- intermetallic CsMnBi (P4/nmm, No. 129): LAK cell volume 232.9 Å³, number of atoms in the cell 6, volume per atom 38.82 Å³
- barium magnesium telluride (Ba₃MgTe₄) (Pnma, No. 62): DFT-r2SCAN cell volume (Z = 4) 1321 Å³